| formula | symmetry | method | result |
|---|---|---|---|
| TlPmSiS4 | P21/m | r2SCAN+rVV10 | volume of the unit cell (Z = 2) 344.3 Å³; volume per atom 24.59 Å³ |
| hafnium tungsten silicide (HfWSi4) | Amm2 | PET-OMat-S (machine-learned potential) | unit-cell volume (Z = 2) 182.6 Å³; volume per atom 15.21 Å³ |
| KAgZrF6 | P312 | HSE12+SOC | cell volume (Z = 1) 172.4 Å³ |
| AlGa3P4S12Se4 | P1 | PBEsol | cell volume V (24 atoms) 548.1 Å³ |
| Ti2ClF5 | Cm | r2SCAN+U | cell volume (16 atoms) 273.9 Å³ |
| intermetallic Ti5Mn4Al | P4/mmm | r²SCAN | cell volume (10 atoms) 140.9 Å³ |
| intermetallic SrAg | Pm-3m | r2SCAN+D3(BJ)+SOC | unit cell volume (Z = 1) 57.40 Å³ |
| intermetallic MnNi15 | Pm-3m | SevenNet-l3i5 (machine-learned potential) | unit cell volume 173.9 Å³; number of formula units Z 1 |
| manganese zinc germanide (MnZnGe) | P4/nmm | r²SCAN | cell volume V 93.24 Å³; number of formula units Z 2 |
| intermetallic HfZrAl | Ima2 | PET-OMAD-S (machine-learned potential) | conventional cell volume 241.0 Å³; number of formula units Z 4; volume per atom 20.08 Å³ |
| intermetallic FePt2Ni | P4/mmm | MACE-MPA-0 (machine-learned potential) | cell volume V 55.34 Å³; number of formula units Z 1 |
| barium cobalt plutonium oxide (BaCoPuO5) | C2/c | r2SCAN+U | unit cell volume (32 atoms) 515.8 Å³ |